Calculations on Mn3O5(OH) (Cm) with r2SCAN+U+rVV10 yield a ΔE_f of -1.76 eV per atom.

Calculations on alpha-CeIr2Si2 with DFT-PBE yield a density of 11.32 g/cc, an energy relative to the most stable decomposition products of 7 meV/atom, an energy of cohesion of 6.67 eV per atom and a DOS at E_F of 0.82 per eV per atom.